DFT results

| Compound | Space group | Case | Method | Remark | Result |
|---|---|---|---|---|---|
| zinc cadmium telluride ZnCd₂Te₃ | Cmc2₁ | - | AM05 | - | effective mass of electrons 0.07 m0 |
| chalcopyrite ZnSnN₂ | - | +1% uniaxial strain parallel to [001] | PBEsol | - | calculated energy band gap 0.00 eV |
| C₁₀H₁₁Br₃N₄NiO | P1̄ | - | r2SCAN+rVV10 | - | site-projected magnetic moment of Ni 1.58 μ_B |
| Ga4Se3S5 | P1 | +2.4% biaxial strain in the (001) plane, other dimensions held | DD-RSH-CAM | - | calculated energy band gap 2.20 eV |
| In5As3Se3 | Pmm2 | electrons | HSE06 + spin-orbit coupling | - | Seebeck coefficient at 900 K and a carrier concentration of 1e+18 cm⁻³ -338 μV K⁻¹; Seebeck coefficient at 900 K and a carrier concentration of 1e+19 cm⁻³ -164 μV K⁻¹ |
| MgHf4Pd15 | P4/mmm | - | r2SCAN | - | real part of the dielectric function at 633 nm 27; imaginary part of the dielectric function at 633 nm 31 |
| cubic ZnTe(100) grown on tetragonal ZnAl₂Te₄(100) | - | - | r2SCAN+rVV10 | - | work of separation 1.34 J m⁻²; shortest interatomic distance across the interface 2.57 Å; interface dipole Δ 0.341 eV |
| C₁₀H₁₃N₃O₇ | P2₁ | - | r2SCAN+rVV10 | - | dNN(H–N) 1.02 Å; dNN(C–H) 1.08 Å; dNN(C–O) 1.21 Å; dNN(O–N) 1.23 Å; dNN(C–C) 1.38 Å |
| Zr2Zn3In | Pmm2 | - | HSE06 | - | lowest optical phonon frequency at Γ (imaginary shown as negative) 70.02 1/cm |
| F2 Sr2 Te1 | I4/mmm | Hᵢ center | r2SCAN with HSE06 band edges | - | (0/-1) thermodynamic transition level above the valence band edge 1.58 eV; (0/-1) thermodynamic transition level below the conduction band edge 1.54 eV |
| TbCl2F | C2/c | - | r2SCAN | - | elastic stiffness constant C44 45.5 GPa; elastic stiffness constant C55 21.4 GPa; elastic stiffness constant C66 35.6 GPa; elastic stiffness constant C15 10.8 GPa; elastic stiffness constant C25 -14.5 GPa; elastic stiffness constant C35 -7.2 GPa |
| amorphous Al60Zr40 oxide | - | - | r2SCAN+rVV10 | a learned potential made the glass | mass density 4.25 g/cm3 |
| L12 PtNi3 | Pm-3m | -2% biaxial strain in the (110) plane | r2SCAN | - | lowest optical phonon frequency at Γ (imaginary shown as negative) 152.7 1/cm |
| Ca-Pd-Ga-Sn compound CaPdGa₂Sn | I4mm | using the CaPdGa₂Ge cell parameters | PBEsol | - | mean nearest-neighbour (NN) spacing 2.599 Å; ⟨dNN⟩ (Sn site, 5-fold coordination) 2.663 Å |
| Sr-Ni-Zn compound SrNi₂Zn₂ | Fddd | - | r2SCAN | - | CIELAB lightness 80; CIELAB a* 0.00; CIELAB yellow-blue coordinate b* 2; C* (CIELAB color) 2 |
| indium gallium antimonide In₃GaSb₄ | P4̄3m | - | r2SCAN+rVV10 | - | energy above the hull (EAH) 12 meV/atom; cohesive energy (E_coh) 2.96 eV/atom; ρ 5.66 g/cm3; spin-orbit-corrected formation energy per atom -0.192 eV/atom |
| Ag-Au-Cu-Zn compound AgAuCuZn | Pmmm | - | PBEsol | - | calculated energy band gap 0.00 eV |
| N6 Si1 W5 | P3m1 | - | HISS+SOC | - | calculated energy band gap 0.00 eV |
| C10H18AgN3O6 | P-1 | - | r2SCAN+rVV10 | - | elastic stiffness constant C11 61.7 GPa; elastic stiffness constant C12 15.3 GPa; elastic stiffness constant C13 14.3 GPa; elastic stiffness constant C22 21.5 GPa; elastic stiffness constant C23 11.5 GPa; elastic stiffness constant C33 23.4 GPa |
| SrCd2Ge2 | I4/mmm | - | r2SCAN | - | ħω_p 3.83 eV; RMS Fermi velocity 5.63 ×10⁵ m/s; product of electrical resistivity ρ and carrier mean free path λ 21.3 ×10⁻¹⁶ Ω m²; minimum plasma frequency 3.62 eV; maximum plasma frequency 4.23 eV; ρλ product along the best axis 15.2 ×10⁻¹⁶ Ω m² |
| Ti2(CN2)3 | R-3c | double counting: fixed, bands: r2scan, kelvin: 600 | r2SCAN+DMFT at 600 K with a fixed double counting, paramagnetic | - | PM-state E_gap (DMFT) 0.0 eV; max. long-lived local moment mz (DMFT, PM phase) 0.67 μ_B; max. local √⟨m_z²⟩ (DMFT) 1.43 μ_B |
| yttrium zirconium oxide Y₂ZrO₅ | Pnma | - | HSE06 | - | a-axis lattice thermal conductivity at 300 K (BTE, HSE06) 5.46 W/m-K; κL along b at 300 K (BTE, HSE06) 7.30 W/m-K; lattice thermal cond. κ_latt ∥ c (T = 300 K, HSE06, Boltzmann eq.) 6.28 W/m-K; mean free path above which phonons carry half of the heat at 300 K (Boltzmann transport, HSE06) 33.3 nm; direction-averaged LTC in the isotopically pure limit at 300 K (phonon BTE at the HSE06 level) 6.38 W/m-K; fractional four-phonon scattering rate Γ4/Γ_tot of heat-carrying phonons at 300 K from the HSE06 Boltzmann transport equation (BTE) 4.2 % |
| C₂₀H₃₂O₆ | C2 | - | r2SCAN+rVV10 | - | effective mass of holes at 2° to the a-axis 5.6 m0; hole eff. mass (2° from ab-plane normal) 21 m0; hole effective mass along b 32 m0 |
| B2 N1 P1 | P4̄m2 | (110) in-plane biaxial strain of +2.4% | r2SCAN | - | elastic strain energy 16.39 meV/atom; mean in-plane normal stress in the tension-positive convention 12.55 GPa |